Simulation summary

r²SCAN gives Zr3Rh5Si2 (P4/mbm) a L* of 76, a CIELAB a* (+ red, − green) of -2, a b* of 0.00 and a CIELAB chroma C* of 2.
r2SCAN+U gives MoLaSr2O6 (C2/m, monoclinic) an average volume per atom of 15 Å³ per atom.